First-principles data

r2SCAN gives mackinawite (iron(II) sulfide) a separation ΔE between the top valence band and the next lower band at the hole band edge of 0.67 eV.
r2SCAN+rVV10 predicts that CdSb2S3I2 [C2/m] has a separation ΔE between the top valence band and the next lower band at the hole band edge of 0.27 eV, a minimum CB to CB+1 separation ΔE_min around the CBM of 0.36 eV, a smallest energy separation to the next band among states near the valence band maximum of 0.04 eV and a mean valence-band hole mass parallel to the layers of 0.54 m_e.
r2SCAN gives NbGaPb2O6 [Cmc21] a separation ΔE between the top valence band and the next lower band at the hole band edge of 0.55 eV, a minimum CB to CB+1 separation ΔE_min around the CBM of 0.39 eV, a smallest energy separation to the next band among states near the valence band maximum of 0.42 eV, an abs(E_c↑ − E_c↓) of 0.00 eV and a magnitude of the exchange splitting of the valence band edge of 0.00 eV.
r2SCAN predicts that ordered W0.5Mo0.5Se2 [P-6m2] has a separation ΔE between the top valence band and the next lower band at the hole band edge of 0.23 eV, a minimum CB to CB+1 separation ΔE_min around the CBM of 0.33 eV, a smallest energy separation to the next band among states near the valence band maximum of 0.19 eV and an averaged effective mass of the heavier carrier type (electron or hole) of 0.83 m_e.
r2SCAN gives α-zirconium diiodide a separation ΔE between the top valence band and the next lower band at the hole band edge of 0.46 eV, a minimum CB to CB+1 separation ΔE_min around the CBM of 0.04 eV, a smallest energy separation to the next band among states near the valence band maximum of 0.23 eV, a direction-averaged effective mass of electrons or holes, whichever is heavier (r2SCAN) of 1.03 m_e and a contrast between the preferred directions of electrons and holes with the r2SCAN functional of 11.8.
r2SCAN+rVV10 gives SrGeI4 [P21/m] a separation ΔE between the top valence band and the next lower band at the hole band edge of 0.19 eV, a minimum CB to CB+1 separation ΔE_min around the CBM of 0.19 eV, a smallest energy separation to the next band among states near the valence band maximum of 0.01 eV, a smallest principal electron effective mass in the layer plane of 0.24 m_e and an in-plane m*_e,max/m*_e,min of 212.5.
r2SCAN+rVV10 predicts that In2MgTe3I2 [P3m1] has a separation ΔE between the top valence band and the next lower band at the hole band edge of 0.66 eV, a minimum CB to CB+1 separation ΔE_min around the CBM of 0.33 eV, a smallest energy separation to the next band among states near the valence band maximum of 0.03 eV and a mean in-plane effective mass of electrons m_e* of 0.40 m_e.
r2SCAN gives Sn2CaO5 [Cmcm] a separation ΔE between the top valence band and the next lower band at the hole band edge of 0.28 eV, a minimum CB to CB+1 separation ΔE_min around the CBM of 1.86 eV and a smallest energy separation to the next band among states near the valence band maximum of 0.11 eV.
r2SCAN+rVV10 predicts that rhombohedral zinc indium sulfide [R3m] has a separation ΔE between the top valence band and the next lower band at the hole band edge of 0.00 eV, a minimum CB to CB+1 separation ΔE_min around the CBM of 1.41 eV, a smallest energy separation to the next band among states near the valence band maximum of 0.00 eV and a mean in-plane effective mass of electrons m_e* of 0.20 m_e.